Computed values

ordered Mg₀.₂₅Hg₀.₇₅As₄ (P2₁)
functional: HSE06
theoretical Eg (direct): 0.98 eV

Sr₃Y₄Te₈ (C2/m)
functional: r2SCAN+rVV10
enthalpy of formation: -1.76 eV atom⁻¹

P-4m2 AlGaAs2(112) [zincblende (110)] on P-4m2 Ga2AsP(100) [zincblende (110)], fit 2
functional: HSE06
remark: not checked against measurements
valence band step from Ga₂AsP to AlGaAs₂: -0.01 eV
conduction band step from Ga₂AsP to AlGaAs₂: -0.01 eV

alpha-germanium monosulfide, +1.6% uniaxial strain along [001], other dimensions held
functional: rVV10
remark: without LO-TO splitting
highest phonon wavenumber at q = 0 (without LO–TO splitting): 310 cm-1

RuPt (P4/mmm)
functional: MACE-MPA-0 (machine-learned potential)
V/N: 14.6 A^3/atom

Co2PdNi2 (R-3m)
functional: PET-OMat-S (machine-learned potential)
lowest ω_opt(Γ) (< 0 if imaginary): 71.04 cm-1

Cu₂CdSiSeS₃ (Cm), Mg dopant on a Cu site, in the growth that favours it most
functional: r2SCAN with HSE06 band edges
formation energy for EF in the middle of the band gap: 0.82 eV

Sr₂Ni₃ (R3̄m)
functional: r2SCAN
G-modulus: 17 GPa
Young's modulus (Y): 45 GPa

YNi₄Sn (Cmmm)
functional: HSE06
remark: without LO-TO splitting
highest phonon wavenumber at q = 0 (without LO–TO splitting): 310 cm-1

strontium cobaltite (R3̄m)
functional: r2SCAN+U
Sr 4d PDOS at EF (states/eV/Sr atom): 0.008
Co 3d PDOS at EF (states/eV/Co atom): 0.29
O 2p PDOS at EF (states/eV/O atom): 0.29

Sr₂ZnSbP (P2₁/m), P-site vacancy, in the growth that favours it most
functional: r2SCAN+rVV10 with HSE06 band edges
remark: further charges may be stable
formation energy for EF in the middle of the band gap: 1.06 eV

Zn₂Ga (Pnma)
functional: r2SCAN
DOS at EF: 0.23 per eV per atom

Eu₄La₄Sb₃As (Amm2)
functional: HSE06
density of states within about 0.4 eV of the Fermi energy: 0.502 states/eV per atom
spin polarization ratio near the Fermi energy: 15.75 %
maximum site-projected spin moment: 7.050 Bohr magnetons

NiAl₂Si₂ (Immm)
functional: r2SCAN
DOS at EF: 0.23 per eV per atom

ordered MgSe₀.₇₅S₀.₂₅ (Pm3̄m)
functional: G₀W₀@r2SCAN (with r2SCAN's spin-orbit coupling added)
theoretical lowest direct energy gap at the G0W0 level including spin–orbit interaction: 3.64 eV
theoretical G₀W₀+SOC gap difference Eg(direct) − Eg(fundamental): 0.00 eV

Y₆Ag₃Al (P2₁/m)
functional: r2SCAN
Y 4d PDOS at EF (states/eV/Y atom): 0.92
Ag 4d PDOS at EF (states/eV/Ag atom): 0.052
Al 3p PDOS at EF (states/eV/Al atom): 0.30

film of Sc₄C₃(110) (I4̄3d) on AlSb(110) (F4̄3m)
functional: r2SCAN+rVV10 with HSE06 band edges
valence band step from AlSb to Sc₄C₃: 0.696 eV
conduction band step from AlSb to Sc₄C₃: 0.111 eV

delafossite CuFeO2 (R-3m)
functional: r2SCAN+U
ΔE_hull: 12 meV per atom
density: 5.50 g/cc
observed: density = 5.41 g/cm³ (delafossite)

La₂YMgN (P4/mmm)
functional: r2SCAN+rVV10
electric field gradient Vzz at Mg: 0.83 ×10²¹ V/m²
electric field gradient asymmetry η at the magnesium nucleus: 0.00
modulus of the magnesium nuclear quadrupole coupling e²Qq/h: 4.01 MHz
highest Mg NQR frequency: 1.20 MHz
electric field gradient Vzz at N: -0.38 ×10²¹ V/m²
electric field gradient asymmetry η at the nitrogen nucleus: 0.00

Bi7Ta3O18 (P1), Ta on Bi's site, site 1a at 0.62 0.8 0.62
functional: r2SCAN with HSE06 band edges
remark: further charges may be stable
(+2/0) CTL above the VBM: 3.04 eV
(+2/0) CTL below the CBM: 0.62 eV

amorphous Si33H28N28C11 at 2.465 g/cm³
functional: r2SCAN+rVV10
remark: a learned potential made the glass
Young's modulus (Y): 171 GPa
average bond length: 1.797 Å
formation energy per atom (E_form): -0.539 eV atom⁻¹
scalar pressure: 0.084 GPa

Cs₂(UO₂)₂(SO₄)₃ (P4̄2₁m)
functional: r2SCAN shifted to the HSE06 gap
photon energy hν at the 1 per micron onset of direct absorption: 4.26 eV
theoretical absorption threshold measured from the band-gap energy: 0.02 eV
photon energy hν at the 10 per micron onset of direct absorption: 4.42 eV
α_dir(589 nm): 0.00 per μm
ideal solar cell efficiency for a 0.5 μm thick absorber with direct absorption only: 0.0 %

Ba₃SrGe₂O₈ (Amm2)
functional: HSE06+BSE
n(589 nm) with excitonic effects: 2.143

Sr₂Rh₂Al₃ (C2/m)
functional: r2SCAN
R(450 nm): 44 %
R(550 nm): 48 %
R(633 nm): 47 %
R(650 nm): 48 %

monoclinic barium orthotitanate, Al dopant on a Ti site
functional: HSE06
zero-phonon line for electron capture in charge state 0: 4.51 eV
Franck-Condon shift dFC for capture of an electron by a center of charge 0: 1.29 eV
avg. phonon energy (e⁻ capture at q = 0): 50 meV
lower limit of the Huang-Rhys parameter for electron capture at q = 0: 25.9
classical electron capture barrier ΔEb (initial charge 0): 2.00 eV
PL peak position for radiative electron capture by the 0 charge state: 3.22 eV

G-type lanthanum disilicate, electrons as charge carriers
functional: r2SCAN + spin-orbit coupling
remark: The electrons are so heavy that they may hop rather than move in bands, which the calculation assumes
highest power factor normalised by the relaxation time at 300 K: 1.7 ×10¹⁰ W/(m K² s)
highest power factor normalised by the relaxation time at 600 K: 1.4 ×10¹⁰ W/(m K² s)
highest power factor normalised by the relaxation time at 900 K: 1.1 ×10¹⁰ W/(m K² s)

TaNb₂Co₉ (R3̄m)
functional: r2SCAN
V/N: 11.7 A^3/atom

C₁₅H₁₃ClN₂O₃ (P1̄)
functional: r2SCAN+rVV10
V/N: 9.6 A^3/atom

SbNO (Cc), +0.5% biaxial strain in the (001) plane
functional: HSE06
lowest ω_opt(Γ) (< 0 if imaginary): 123.8 cm-1

Lu₂Sc₂N₂O₃ (Cm)
functional: PBEsol
V/N: 13.2 A^3/atom

Ce(SO₄)(OH) (P2₁/c)
functional: r2SCAN+U
electric field gradient Vzz at H: 4.06 ×10²¹ V/m²
electric field gradient asymmetry η at the hydrogen nucleus: 0.02
modulus of the hydrogen nuclear quadrupole coupling e²Qq/h: 0.280 MHz
highest H NQR frequency: 0.212 MHz
electric field gradient Vzz at S: 1.36 ×10²¹ V/m²
electric field gradient asymmetry η at the sulfur nucleus: 0.66

Al₄SiC₄ (P6₃mc)
functional: r2SCAN
net magnetic moment μ: 0.00 Bohr magnetons per atom